[DFT-HSE06] Mg2Pd8Pt3 (P-1), neutral V_{Pd} (next to 2 Mg, 8 Pd and 2 Pt), 26-atom cell, from the pure elements (remark: doubtful: it includes the strain energy of another functional's geometry): formation energy = 1.25 eV
[DFT-r2SCAN] O2Pb2SeSr (P21/m): electron mass (at 19° from c) = 0.35 m_e, electron mass (along b) = 0.52 m_e, electron mass (at 19° from the normal to the bc plane) = 1.5 m_e
[LAK] trippkeite (As2CuO4): lattice constant a = 8.756 Å, lattice constant c = 5.614 Å; vs measured: a = 8.57 Å (trippkeite, X-ray powder diffraction)
[DFT-r2SCAN] Ga4HgP4Se (R3m), at 300 K: median free path (heat carriers) = 24 nm, median speed (heat carriers) = 2.3 km/s, median lifetime (heat carriers) = 11 ps
[r2SCAN+D4] 3R-NbS2, no spin: volume = 19.8 Å³ per atom
[r2SCAN+rVV10] cubic LiBr (110)/rhombohedral ZnPtF6 (01-12) interface: work of separation = 0.70 J/m², shortest distance across = 1.79 Å, interface dipole = -1.12 eV
[HSE06 + SOC] beta-GaSe, conduction-band electrons: Seebeck coefficient at 300 K (doping 1e+18 per cm³) = -507 μV/K, Seebeck coefficient at 300 K (doping 1e+19 per cm³) = -331 μV/K, Seebeck coefficient at 300 K (doping 1e+20 per cm³) = -177 μV/K, Seebeck coefficient at 300 K (doping 1e+21 per cm³) = -46 μV/K
[DFT-r2SCAN] Rh2Sc5 (P63/mmc): magnetic moment = 0.19 μB per atom
[DFT-HSE06] In4GaP3As2 (R3m): calculated smallest direct gap = 0.713 eV
[DFT-r2SCAN] BaIn2Pd3 (P6/mmm): shear modulus = 39.3 GPa, Young's modulus = 102 GPa, Poisson ratio = 0.30, density = 8.63 g/cm³, hydrostatic bulk modulus = 84.1 GPa, universal anisotropy index = 0.14
[r2SCAN+rVV10] PaSb (Pm-3m): volume = 26.5 Å³ per atom
[DFT-r2SCAN] Ba2Cu2La2O11Ti2 (P4/mmm): shear modulus = 82.2 GPa, Young's modulus = 208 GPa, Poisson ratio = 0.26, density = 6.44 g/cm³, hydrostatic bulk modulus = 142 GPa, universal anisotropy index = 0.27
[DFT-HSE06] ordered Ga0.2Al0.8N (R3m): calculated least direct gap = 4.53 eV, calculated band gap with spin-orbit coupling = 4.11 eV
[DFT-r2SCAN] (100) N7NaP4 surface (C2/c): surface energy = 1.39 J/m²
[DFT-r2SCAN] Pd3Zr (P63/mmc) (remark: metallic, and in good metals electrons carry most of the heat): bulk over shear modulus = 2.65, longitudinal sound speed = 5.12 km/s, transverse sound speed = 2.56 km/s, mean sound speed = 2.87 km/s, Debye temperature = 340 K, minimum lattice thermal conductivity = 0.90 W/(m K)
[DFT-HSE06] Cu22Mg9Zn2Zr3 (P31m), middle pair: density of states within about 0.4 eV of the Fermi level = 0.327 states/eV per atom
[DFT-HSE06] Na2AsTe3 (P21/c): calculated least direct gap = 1.41 eV
[DFT-r2SCAN] NbPd9Y2 (P4/mmm): bulk modulus = 158 GPa
[DFT-r2SCAN] CNb3 (Pmmn): shear modulus = 91.0 GPa, Young's modulus = 238 GPa, Poisson ratio = 0.31, density = 7.89 g/cm³, hydrostatic bulk modulus = 206 GPa, universal anisotropy index = 0.12
[DFT-r2SCAN] GePS (Pnma): density = 2.73 g/cm³, energy above competing phases = 69 meV/atom, cohesive energy = 3.57 eV/atom
[DFT-r2SCAN] Ca3Ga2Ir2 (Pbcm): mean Bader basin volume (Ca) = 14.6 Å³, mean Bader basin volume (Ir) = 31.4 Å³, mean Bader basin volume (Ga) = 23.8 Å³
[r2SCAN shifted to the HSE06 gap] BaO8TiV2 (P-3m1): onset of direct absorption at 1 per μm = 4.13 eV, calculated onset above band gap = 0.37 eV, onset of direct absorption at 10 per μm = 4.19 eV, direct absorption at 589 nm = 0.00 per μm, efficiency of an ideal solar cell 0.5 μm thick by direct absorption = 0.0 %
[DFT-r2SCAN] Fe4P12Yb (Im-3): interband ε2 (3 eV) = 16, interband ε2 (5 eV) = 20
[DFT-r2SCAN] BMg3N3 (P4/mmm): lattice constant a = 3.085 Å, lattice constant c = 7.842 Å
[DFT-PBEsol] BiCaCoLa2 (Imma), -0.5% biaxial strain in the (001) plane: volume = 28.1 Å³ per atom
[DFT-r2SCAN] La3In on top of Si (100): interface energy = -0.39 J/m²
[r2SCAN+rVV10] (10-1) α-CF4 surface: surface energy = 0.09 J/m²
[DFT-r2SCAN] Ni3PtSi4 (P21/m): vibrational free energy (50 K) = 45 meV/atom, vibrational free energy (100 K) = 44 meV/atom, vibrational free energy (200 K) = 32 meV/atom, vibrational free energy (298 K) = 10 meV/atom, vibrational free energy (600 K) = -96 meV/atom, vibrational free energy (1000 K) = -294 meV/atom
[DFT-r2SCAN] Nb8V2W (C2/m): mean Bader charge (Nb) = 0.07 e, mean Bader charge (V) = 0.22 e, mean Bader charge (W) = -1.01 e
[DFT-r2SCAN] elpasolite BiCs2F6Na: rms displacement along one axis at 0 K (Cs) = 0.047 Å, rms displacement along one axis at 0 K (Na) = 0.064 Å, rms displacement along one axis at 0 K (Bi) = 0.034 Å, rms displacement along one axis at 0 K (F) = 0.081 Å
[r2SCAN+rVV10] KHC4O4F2 (Pbcm) (remark: has imaginary modes): most imaginary phonon frequency = -200 cm-1, highest phonon frequency = 1758 cm-1
[r2SCAN+rVV10 shifted to the HSE06 gap] C10H28N32O8 (P-1): refractive index at 589 nm (at 53° from b) = 1.49, refractive index at 589 nm (at 33° from a) = 1.95, refractive index at 589 nm (at 31° from c) = 2.00